{"formula": "orthorhombic InS(010) on rhombohedral RbTmO2(10-14), lattice match 3", "xc": "r²SCAN+rVV10 with HSE06 band edges", "remark": "4f levels left out", "valence offset (film less substrate) [eV]": 1.23, "conduction offset (film less substrate) [eV]": -1.99}
{"formula": "rhombohedral InSe(0001) on cubic GeTe(111)", "xc": "r²SCAN+rVV10 with HSE06 band edges", "valence offset (film less substrate) [eV]": -1.18, "conduction offset (film less substrate) [eV]": -0.334}
{"formula": "trigonal SnSe2(0001) on tetragonal PtS(101)", "xc": "r²SCAN+rVV10 with HSE06 band edges", "valence offset (film less substrate) [eV]": -0.239, "conduction offset (film less substrate) [eV]": -0.537}
{"formula": "cubic InAs(110) on tetragonal CuAlTe2(110)", "xc": "DFT-HSE06", "valence offset (film less substrate) [eV]": -0.04}
{"formula": "cubic CaS(100) on hexagonal CaAgP(10-10)", "xc": "r²SCAN+rVV10 with HSE06 band edges", "valence offset (film less substrate) [eV]": -2.94, "conduction offset (film less substrate) [eV]": 0.314}
{"formula": "Pna21 CdP2(110) on Pnna BiTaO4(010), fit 2", "xc": "r²SCAN+rVV10 with HSE06 band edges", "valence offset (film less substrate) [eV]": 1.75, "conduction offset (film less substrate) [eV]": -0.343}
{"formula": "Pnma Ca2Sn(100) on R-3m B6O(10-11)", "xc": "r²SCAN+rVV10 with HSE06 band edges", "valence offset (film less substrate) [eV]": 1.77, "conduction offset (film less substrate) [eV]": -0.65}
{"formula": "tetragonal AlInP2(100) [zincblende (110)] on tetragonal Mg2NF(001)", "xc": "r²SCAN+rVV10 with HSE06 band edges", "valence offset (film less substrate) [eV]": 1.23, "conduction offset (film less substrate) [eV]": -0.256}